At the r²SCAN+rVV10 level, trigonal Li$_{2}$Pt(OH)$_{6}$ in P$\bar{3}$ shows a B/G ratio of 1.58, a longitudinal wave speed c$_{L}$ of 4.48 km s⁻¹, a transverse sound velocity of 2.62 km s⁻¹, a mean sound velocity v$_{m}$ of 2.91 km s⁻¹, a θ$_{D}$ of 447 K and a lower limit of lattice thermal conductivity of 1.4 W/m-K.
At the r2SCAN meta-GGA level, triclinic CsGeTeS$_{2}$ in P1 shows a lowest zone-center optical phonon frequency (negative if imaginary) of 31.28 cm^-1, an ε$_{∞}$ (isotropic average) of 4.986 and a zero-frequency electronic refractive index (directional average) of 2.233.
According to r2SCAN meta-GGA, Na2HgGeO4 in Pmn2_1 has a mean atomic volume of 14.7 Å^3/atom.
At the Boltzmann equation in r²SCAN level, Ti$_{2}$GaC MAX phase (temperature: 300) shows an average relative linewidth ⟨Γ/ω⟩ at 300 K from the r2SCAN phonon Boltzmann equation of 1.01 % and a proportion of κ$_{L}$ due to wave-like phonon tunnelling at 300 K (Boltzmann equation, r2SCAN) of 0.41 %.
At the r2SCAN meta-GGA level, the orthorhombic WTi$_{2}$VO$_{8}$ (100) surface in Cmmm (slab thickness = 9.8 Å) (remark: not the ground state) shows a conduction band minimum below the vacuum level of 4.98 eV.
At the r2SCAN meta-GGA level, tetragonal Pd$_{7}$AlGe$_{2}$ in I4/mmm shows a mean atomic volume of 15.6 Å^3/atom.
According to r²SCAN and r²SCAN+rVV10, orthorhombic Sr$_{2}$ZnSbAs in Cmc2$_{1}$ has an ε$_{s}$ of 16.2.
According to r²SCAN+rVV10, monoclinic C$_{8}$H$_{4}$Cu$_{2}$IN$_{5}$ in C2/c has a magnetic moment per atom of 0.00 μB/atom.
At the r2SCAN meta-GGA level, orthorhombic Sc$_{8}$Ru$_{2}$Sn in Imm2 shows an ω$_{p}$ of 1.48 eV, an rms Fermi velocity ⟨v_F²⟩^(1/2) of 1.96 ×10⁵ m/s, a ρλ of 46.8 ×10⁻¹⁶ Ω m², a lowest plasma frequency ω$_{p}$ of 1.11 eV, an ω$_{p}$,max of 1.71 eV and a ρλ along the most favorable axis of 38.2 ×10⁻¹⁶ Ω m².
According to r2SCAN meta-GGA, NbReB2 in Amm2 has a formation energy per atom of -0.51 eV/atom.
According to r2SCAN meta-GGA, trigonal Pd$_{2}$Pt$_{3}$Ag in P$\bar{3}$m1 has a bare Drude plasma energy of 6.39 eV, a minimum principal-axis bare plasma energy ħω_p,min of 4.39 eV, a −Re(ε)/Im(ε) at a wavelength of 633 nm of 0.99, a solar absorptivity of the opaque material of 24 %, a luminous transmittance of a 10 nm thick film of 23 % and a width of the hyperbolic region of 0.00 eV.
According to r²SCAN+rVV10, triclinic V$_{2}$MoTe$_{6}$ in P$\bar{1}$ (remark: doubtful) has a DOS within ~0.4 eV of E$_{F}$ of 0.499 states/eV per atom, a spin polarisation in the vicinity of the Fermi level of 24.68 % and a largest atomic spin magnetic moment of 1.653 μB.